crystal; space group; system; theory; remark; result; expt.
K2CrCl4; C2/m; -; r2SCAN+rVV10; -; "largest atom-resolved magnetic moment 3.42 μ_B; magnetization 0.00 T; energy of the lowest non-ferromagnetic order relative to the ferromagnetic state -5.2 meV per magnetic atom"; -
ZnCo3Fe8O16; Pm; -; r2SCAN+U; -; "crystal density 5.26 g/cm³; energy relative to competing phases 16 meV per atom"; -
SnGe3O8; P2; +1% [001] uniaxial strain; DFT-PBEsol; -; low-frequency dielectric constant 14.8; -
FeS; I-4m2; -; DFT (r2SCAN); -; "crystal density 3.87 g/cm³; E_coh per atom 4.31 eV/atom"; "FeS (hexagonal): density = 4.84 g/cm³; FeS (phase not stated): cohesive energy = 792 kJ/mol (heats of formation)"
rock-salt YAs; -; biaxial ε_∥ = -1.5%, (001) plane; DFT-PBEsol; -; "electronic DOS in a window of about ±0.2 eV centered on the Fermi energy 0.117 states/eV per atom; direction-averaged ω_p 2.653 eV; ħω_p,c 2.612 eV; orientation-averaged ρλ product 52.48 10⁻¹⁶ Ω m²; ρλ figure of merit for basal-plane transport 51.54 10⁻¹⁶ Ω m²; ρ × λ parallel to the c axis 54.47 10⁻¹⁶ Ω m²"; -
RbB5C; P4/nmm; -; DFT (r2SCAN); without LO-TO splitting; highest phonon wavenumber at q = 0 (without LO–TO splitting) 1188 cm-1; -
Na2SiSe3; Cc; -; DFT (r2SCAN); -; "crystal density 3.33 g/cm³; energy relative to competing phases 31 meV per atom; E_coh per atom 3.39 eV/atom"; -
cubic Cs2CuSbCl6; -; -; r2SCAN+rVV10; -; "conduction-band density of states effective mass 0.96 m0; m*_e along the lightest axis 0.38 m0; heaviest principal electron mass 0.38 m0; interband spacing to the next-higher band at the electron band edge 2.14 eV; hole density-of-states effective mass 1.23 m0; minimum eigenvalue of the hole effective-mass tensor 0.46 m0"; -
SrPbO2; Cc; -; r2SCAN+rVV10; -; "crystal density 7.75 g/cm³; energy relative to competing phases 21 meV per atom; E_coh per atom 4.82 eV/atom"; -
BaIBr2; C2/m; -; r2SCAN+rVV10; -; calculated band gap 1.98 eV; -
NaGa2F7; Imma; -; DFT (r2SCAN); -; "crystal density 3.63 g/cm³; energy relative to competing phases 20 meV per atom; E_coh per atom 4.22 eV/atom"; -
Cs4Br2ClF; I4/mmm; -; r2SCAN+rVV10; -; "crystal density 4.56 g/cm³; energy relative to competing phases 73 meV per atom; E_coh per atom 3.31 eV/atom"; -
Na4TiS4; Pnma; -; r2SCAN+rVV10 with independent particles and HSE06's gap, at long wavelengths; -; "static birefringence Δn (IPA) 0.037; static refractive index in the independent-particle approximation 2.06"; -
ScInN2; R-3m; -; DFT (r2SCAN); -; mean atomic volume 12.1 Å³/atom; -
LiGdN2H2; R-3m; -; the learned potential PET-OMATPES; -; energy of the lowest competing structure found relative to the crystal (both relaxed with a machine-learned potential only) -10 meV per atom; -
Nd8Ti8O19Se9; C2/m; -; hybrid DFT (HSE06); 4f levels left out; calculated band gap 1.43 eV; -